Calculated properties

formula & space group & functional & density of states at the Fermi level [per eV per atom] \\
\hline
BiRhIrO$_{6}$ & No. 102 & r²SCAN & 0.37 \\
Th$_{2}$Au$_{3}$Ga & No. 25 & r²SCAN & 0.58 \\
Li$_{4}$CoH$_{6}$ & No. 128 & r²SCAN & 0.068 \\
Li$_{2}$Pd$_{3}$B & No. 212 & r²SCAN & 0.36 \\
LaMg$_{2}$ & No. 191 & r²SCAN & 0.80 \\
SrMg$_{3}$Ag$_{2}$ & No. 12 & r²SCAN & 0.42 \\
YAu$_{2}$Sb & No. 139 & r²SCAN & 0.35 \\
WMnRhIr & No. 47 & r²SCAN & 0.85 \\